DFT results

crystal; symmetry; theory; result
monoclinic Ag2Au; C2/m, monoclinic; MACE-MPA-0 (machine-learned potential); cell volume (6 atoms) 107.9 Å³
L12 Ir3Zr; -; r2SCAN; "cell volume 61.85 Å³; number of atoms in the cell 4"
orthorhombic B4Nb3PtRu; Pmmn, orthorhombic; PBEsol; "cell volume (18 atoms) 201.6 Å³; volume per atom 11.20 Å³"
orthorhombic FrHgLuS3; Cmcm, orthorhombic; r2SCAN+rVV10; "cell volume 671.8 Å³; number of atoms in the cell 24"